Computed values

PET-OMat-S (machine-learned potential) run on monoclinic MnNaO₂ (remark: not the ground state) finished: volume of the unit cell = 90.70 Å³, number of atoms in the cell = 8
DFT-LDA run on bcc Co finished: volume of the unit cell = 20.34 Å³, number of atoms in the cell = 2